According to r2SCAN+rVV10 with HSE06 band edges, the sodium vacancy (VNa) in RbNaS in P4/nmm (in the growth that favours it most) (remark: further charges may be stable) has a formation energy for EF in the middle of the band gap of 0.40 eV.

At the r2SCAN with HSE06 band edges level, the oxygen vacancy (VO) in bixbyite diindium trioxide (in the growth that favours it most) (remark: further charges may be stable) shows a formation energy for EF in the middle of the band gap of -1.25 eV.

At the r2SCAN with HSE06 band edges level, the oxygen vacancy (VO) in rutile germanium(IV) oxide (in the growth that favours it most) (remark: further charges may be stable) shows a formation energy for EF in the middle of the band gap of 1.19 eV.

At the r2SCAN with HSE06 band edges level, Nb on Hf's site in RbLiHfS3 in Cmcm (in the growth that favours it most) shows a formation energy for EF in the middle of the band gap of 1.07 eV.

At the r2SCAN with HSE06 band edges level, the tin vacancy (VSn) in Ba6SnNb4O18 in R-3m (in the growth that favours it most) shows a formation energy for EF in the middle of the band gap of 0.52 eV.

At the r2SCAN+rVV10 with HSE06 band edges level, antimony-site iron (FeSb) in diantimony triselenide in C2/m (site 4i at 0.3 0 0.86, in the growth that favours it most) shows a formation energy for EF in the middle of the band gap of 0.11 eV.

At the r2SCAN with HSE06 band edges level, strontium-site thulium (TmSr) in Sr2ScSbO6 in P21/c (in the growth that favours it most) (remark: further charges may be stable) shows a formation energy for EF in the middle of the band gap of 0.79 eV.

At the r2SCAN with HSE06 band edges level, selenium-site fluorine (FSe) in wurtzite beryllium selenide (in the growth that favours it most) shows a formation energy for EF in the middle of the band gap of 2.50 eV.

According to r2SCAN+rVV10 with HSE06 band edges, magnesium-site promethium (PmMg) in ordered MgBr0.5Cl1.5 in R-3m (site 3a at 0 0 0, in the growth that favours it most) has a formation energy for EF in the middle of the band gap of -0.08 eV.

At the r2SCAN with HSE06 band edges level, indium-site strontium (SrIn) in IGZO in R3m (in the growth that favours it most) (remark: further charges may be stable) shows a formation energy for EF in the middle of the band gap of 1.92 eV.

According to r2SCAN+rVV10 with HSE06 band edges, hydrogen in an interstitial position (H_i) in leiteite (zinc metaarsenite) (in the growth that favours it most) (remark: further charges may be stable) has a formation energy for EF in the middle of the band gap of 1.01 eV.

At the r2SCAN with HSE06 band edges level, a gallium-on-aluminum antisite (GaAl) in ordered Ga0.125Al0.875N in Cm (site 2a at 0.09 0 0.67, in the growth that favours it most) shows a formation energy for EF in the middle of the band gap of 0.08 eV.

According to r2SCAN with HSE06 band edges, lanthanum-site magnesium (MgLa) in La3Cu3Sb4 in I-43d (in the growth that favours it most) has a formation energy for EF in the middle of the band gap of 1.04 eV.

According to r2SCAN with HSE06 band edges, Co on Mg's site in antifluorite Mg2Sn in Fm-3m (in the growth that favours it most) (remark: further charges may be stable) has a formation energy for EF in the middle of the band gap of 1.53 eV.

At the r2SCAN+rVV10 with HSE06 band edges level, the gallium vacancy (VGa) in ordered GaSb0.25As0.75 in P-43m (in the growth that favours it most) (remark: further charges may be stable) shows a formation energy for EF in the middle of the band gap of 2.46 eV.

According to r2SCAN with HSE06 band edges, F vacancy in BaSbO2F in Cmcm (in the growth that favours it most) (remark: further charges may be stable) has a formation energy for EF in the middle of the band gap of 0.67 eV.

According to r2SCAN+rVV10 with HSE06 band edges, a native hafnium interstitial (Hf_i) in HfSnS3 in Pnma (in the growth that favours it most) (remark: further charges may be stable) has a formation energy for EF in the middle of the band gap of 2.08 eV.

At the r2SCAN with HSE06 band edges level, hydrogen in an interstitial position (H_i) in La2O2(O2) in C2/m (in equilibrium with the phases into which the crystal would decompose) shows a formation energy for EF in the middle of the band gap of 0.28 eV.

According to r2SCAN with HSE06 band edges, the cadmium vacancy (VCd) in Cd3O2S in Cc (site 4a at 0.06 0.23 0.51, in the growth that favours it most) (remark: further charges may be stable) has a formation energy for EF in the middle of the band gap of 0.51 eV.

According to r2SCAN with HSE06 band edges, Dy on Ba's site in BaZrO3 in R-3c (in the growth that favours it most) (remark: further charges may be stable) has a formation energy for EF in the middle of the band gap of -0.36 eV.

At the r2SCAN with HSE06 band edges level, hydrogen in an interstitial position (H_i) in LiNbO3-type magnesium metastannate (in the growth that favours it most) shows a formation energy for EF in the middle of the band gap of 0.00 eV.

At the r2SCAN with HSE06 band edges level, Al vacancy in Al4CO4 in Cmc21 (site 8b at 0.23 0.34 0.79, in the growth that favours it most) (remark: further charges may be stable) shows a formation energy for EF in the middle of the band gap of 8.24 eV.

At the r2SCAN with HSE06 band edges level, sodium in an interstitial position (Na_i) in β-gallium sesquioxide in C2/m (in the growth that favours it most) shows a formation energy for EF in the middle of the band gap of 1.57 eV.

According to r2SCAN+rVV10 with HSE06 band edges, Rb vacancy in Rb2Hg3S4 in Ibam (in the growth that favours it most) (remark: further charges may be stable) has a formation energy for EF in the middle of the band gap of 0.53 eV.